DFT results

Task: estimate the r²SCAN result for the Y-Zn-In compound Y5Zn2In (space group I4/mcm, #140).
Answer: spontaneous magnetization 0.052 T and degree of spin polarisation at the Fermi energy -4 %

Task: estimate the r²SCAN result for the La-Ti-Al compound La3TiAl8 (space group R3m, #160).
Answer: spontaneous magnetization 0.080 T and degree of spin polarisation at the Fermi energy -34 %